Crystal	Space group	Theory	Result
Ba2Bi4Mg2Sr	C2/m, #12	r2SCAN+rVV10	conventional cell volume (Z = 2) 637.2 Å³
BaLaO5Ti2	P4/mmm, #123	DFT (r2SCAN)	conventional cell volume (9 atoms) 121.5 Å³
B4Mo2Zr	Immm, #71	DFT (PBEsol)	conventional cell volume 141.2 Å³; number of formula units Z 2
MoN2Ti	P-3m1, #164	DFT (PBE)	conventional cell volume 39.59 Å³; number of formula units Z 1
AsBi2Se	R-3m, #166	r2SCAN+rVV10	conventional cell volume (hexagonal axes) 325.6 Å³; number of atoms in the cell 12; volume per atom 27.13 Å³
CdSe2Sn	P-6m2, #187	r2SCAN+rVV10	conventional cell volume 271.3 Å³; number of atoms in the cell 8
B2 AlPd	Pm-3m, #221	DFT (PBEsol)	conventional cell volume (Z = 1) 28.20 Å³
MoPt2Se6	C2/m	r2SCAN+rVV10	conventional cell volume 409.1 Å³; number of formula units Z 2
B3Cr	R-3m, #166	DFT (PBEsol)	conventional cell volume (hexagonal axes, Z = 6) 186.5 Å³
Ga2SeSTe	Cc	PET-OMAD-S (machine-learned potential)	conventional cell volume (Z = 4) 532.9 Å³; volume per atom 26.65 Å³
TiAg6Al5	Cmmm	PET-OMat-S (machine-learned potential)	conventional cell volume 405.3 Å³; number of atoms in the cell 24
NiP2Ta	P63/mmc, #194	r2SCAN+rVV10	conventional cell volume 110.8 Å³; number of formula units Z 2
AsSc2Se	P4/mmm, #123	DFT-LDA	conventional cell volume (4 atoms) 76.30 Å³; volume per atom 19.08 Å³
Bi2O13Pb4Sn2	Imm2, #44	optB88-vdW	conventional cell volume 674.5 Å³; number of formula units Z 2
BaCuSbSe3	P21/m, #11	DFT (PBEsol)	conventional cell volume 316.3 Å³; number of atoms in the cell 12
Sc2MgHg	Fm-3m	DFT (r2SCAN)	conventional cell volume 349.3 Å³; number of formula units Z 4
AgCl5Rb2Sr	Cmc21, #36	r2SCAN+rVV10	conventional cell volume 1053 Å³; number of formula units Z 4
Ag2Se3Si	Cmc21, #36	DFT (PBE)	conventional cell volume 611.0 Å³; number of atoms in the cell 24
AgS2Sb	R-3, #148	r2SCAN+rVV10	conventional cell volume (hexagonal axes) 1634 Å³; number of formula units Z 18
rock-salt FNa	-	PBE+D3	conventional cell volume (Z = 4) 101.3 Å³; volume per atom 12.66 Å³
AuN2Zr4	I4/mmm, #139	DFT (r2SCAN)	conventional cell volume 223.7 Å³; number of formula units Z 2
Al4Ca2PdPt5	Cmmm, #65	DFT-LDA	conventional cell volume (Z = 2) 409.9 Å³
Co2NiRhW2	C2, #5	r2SCAN+SOC	conventional cell volume 151.8 Å³; number of formula units Z 2
C2GeSi5	R3m, #160	PET-OMat-S (machine-learned potential)	conventional cell volume (hexagonal axes) 363.0 Å³; number of formula units Z 3
AlCaLuSi2	Pnma, #62	DFT (r2SCAN)	conventional cell volume (Z = 4) 399.2 Å³
PtRh5	P-62m, #189	PET-OMat-S (machine-learned potential)	conventional cell volume 86.23 Å³; number of formula units Z 1
CaMgO10V4	Amm2, #38	hybrid DFT (HSE06)	conventional cell volume 429.9 Å³; number of formula units Z 2
Ag5Zn4	I4/mmm, #139	PET-OMat-S (machine-learned potential)	conventional cell volume (Z = 2) 298.0 Å³; volume per atom 16.55 Å³
AlO3Y	R-3c, #167	DFT (PBEsol)	conventional cell volume (hexagonal axes, 30 atoms) 300.3 Å³; volume per atom 10.01 Å³
Li2MoO6Zr	R-3, #148	SevenNet-l3i5 (machine-learned potential)	conventional cell volume (hexagonal axes) 338.4 Å³; number of atoms in the cell 30
HfN5Nb4	Immm, #71	DFT (PBEsol)	conventional cell volume (20 atoms) 213.9 Å³; volume per atom 10.69 Å³
CoRhRu2	P2/m, #10	DFT-LDA	conventional cell volume 49.58 Å³; number of formula units Z 1